{"formula": "Mg2RuIrP2", "sg": "Ibam, No. 72", "case": "99Ru Mössbauer spectrum", "xc": "DFT (r2SCAN)", "chemical isomer shift of Ru relative to ruthenium metal [mm/s]": -0.43, "Ru quadrupole coupling constant [mm/s]": 0.18, "Vzz(Ru) [×10²¹ V/m²]": 2.38, "EFG asymmetry parameter η at the Ru site": 0.72}
{"formula": "Y2Ru3Pt", "sg": "R-3m, No. 166", "case": "99Ru Mössbauer spectrum", "xc": "DFT (r2SCAN)", "chemical isomer shift of Ru relative to ruthenium metal [mm/s]": 0.09, "Ru quadrupole coupling constant [mm/s]": 0.33, "Vzz(Ru) [×10²¹ V/m²]": 4.29, "EFG asymmetry parameter η at the Ru site": 0.48}
{"formula": "Ru2ZrAl", "sg": "P4/mmm", "case": "99Ru Mössbauer spectrum", "xc": "DFT (r2SCAN)", "chemical isomer shift of Ru relative to ruthenium metal [mm/s]": -0.28, "Ru quadrupole coupling constant [mm/s]": -0.19, "Vzz(Ru) [×10²¹ V/m²]": -2.51, "EFG asymmetry parameter η at the Ru site": 0.00}
{"formula": "Cs3RuF6", "sg": "C2/m, No. 12", "case": "99Ru Mössbauer spectrum", "xc": "DFT (r2SCAN)", "chemical isomer shift of Ru relative to ruthenium metal [mm/s]": -0.76, "Ru quadrupole coupling constant [mm/s]": 1.52, "Vzz(Ru) [×10²¹ V/m²]": 19.6, "EFG asymmetry parameter η at the Ru site": 0.62}
{"formula": "Zr4RuRh3", "sg": "I4/mmm, No. 139", "case": "99Ru Mössbauer spectrum", "xc": "DFT (r2SCAN)", "chemical isomer shift of Ru relative to ruthenium metal [mm/s]": 0.03, "Ru quadrupole coupling constant [mm/s]": 0.04, "Vzz(Ru) [×10²¹ V/m²]": 0.50, "EFG asymmetry parameter η at the Ru site": 0.00}
{"formula": "NbFe4Ru", "sg": "F-43m, No. 216", "case": "99Ru Mössbauer spectrum", "xc": "DFT (r2SCAN)", "chemical isomer shift of Ru relative to ruthenium metal [mm/s]": -0.18, "Ru quadrupole coupling constant [mm/s]": 0.00}
{"formula": "ScRuB4", "sg": "Pbam, No. 55", "case": "99Ru Mössbauer spectrum", "xc": "DFT (r2SCAN)", "chemical isomer shift of Ru relative to ruthenium metal [mm/s]": -0.20, "Ru quadrupole coupling constant [mm/s]": 0.28, "Vzz(Ru) [×10²¹ V/m²]": 3.67, "EFG asymmetry parameter η at the Ru site": 0.73}
{"formula": "Sc4NiRu", "sg": "P4/mmm", "case": "99Ru Mössbauer spectrum", "xc": "DFT (r2SCAN)", "chemical isomer shift of Ru relative to ruthenium metal [mm/s]": 0.06, "Ru quadrupole coupling constant [mm/s]": 0.67, "Vzz(Ru) [×10²¹ V/m²]": 8.71, "EFG asymmetry parameter η at the Ru site": 0.00}
{"formula": "Sr2Ru2BP2", "sg": "C2/m", "case": "99Ru Mössbauer spectrum", "xc": "DFT (r2SCAN)", "chemical isomer shift of Ru relative to ruthenium metal [mm/s]": -0.14, "Ru quadrupole coupling constant [mm/s]": 0.32, "Vzz(Ru) [×10²¹ V/m²]": 4.17, "EFG asymmetry parameter η at the Ru site": 0.09}
{"formula": "Ni14RuGa", "sg": "Amm2, No. 38", "case": "99Ru Mössbauer spectrum", "xc": "DFT (r2SCAN)", "chemical isomer shift of Ru relative to ruthenium metal [mm/s]": -0.08, "Ru quadrupole coupling constant [mm/s]": -0.16, "Vzz(Ru) [×10²¹ V/m²]": -2.05, "EFG asymmetry parameter η at the Ru site": 0.41}
{"formula": "MgMoRu2", "sg": "P4/mmm", "case": "99Ru Mössbauer spectrum", "xc": "DFT (r2SCAN)", "chemical isomer shift of Ru relative to ruthenium metal [mm/s]": -0.13, "Ru quadrupole coupling constant [mm/s]": -0.11, "Vzz(Ru) [×10²¹ V/m²]": -1.44, "EFG asymmetry parameter η at the Ru site": 0.00}
{"formula": "Rb5RuO4F2", "sg": "Amm2, No. 38", "case": "99Ru Mössbauer spectrum", "xc": "DFT (r2SCAN)", "chemical isomer shift of Ru relative to ruthenium metal [mm/s]": 0.10, "Ru quadrupole coupling constant [mm/s]": 1.23, "Vzz(Ru) [×10²¹ V/m²]": 15.8, "EFG asymmetry parameter η at the Ru site": 0.11}
{"formula": "ZrNbRu2", "sg": "P4/mmm, No. 123", "case": "99Ru Mössbauer spectrum", "xc": "DFT (r2SCAN)", "chemical isomer shift of Ru relative to ruthenium metal [mm/s]": -0.01, "Ru quadrupole coupling constant [mm/s]": 0.05, "Vzz(Ru) [×10²¹ V/m²]": 0.70, "EFG asymmetry parameter η at the Ru site": 0.00}
{"formula": "RbSr2RuO5", "sg": "Immm", "case": "99Ru Mössbauer spectrum", "xc": "DFT (r2SCAN)", "chemical isomer shift of Ru relative to ruthenium metal [mm/s]": 0.00, "Ru quadrupole coupling constant [mm/s]": 0.74, "Vzz(Ru) [×10²¹ V/m²]": 9.59, "EFG asymmetry parameter η at the Ru site": 0.30}
{"formula": "Ta4Nb4Ru", "sg": "I4/mmm, No. 139", "case": "99Ru Mössbauer spectrum", "xc": "DFT (r2SCAN)", "chemical isomer shift of Ru relative to ruthenium metal [mm/s]": -0.01, "Ru quadrupole coupling constant [mm/s]": 0.62, "Vzz(Ru) [×10²¹ V/m²]": 7.96, "EFG asymmetry parameter η at the Ru site": 0.00}
{"formula": "Mg8RuIr2", "sg": "Immm, No. 71", "case": "99Ru Mössbauer spectrum", "xc": "DFT (r2SCAN)", "chemical isomer shift of Ru relative to ruthenium metal [mm/s]": -0.48, "Ru quadrupole coupling constant [mm/s]": -0.28, "Vzz(Ru) [×10²¹ V/m²]": -3.67, "EFG asymmetry parameter η at the Ru site": 0.79}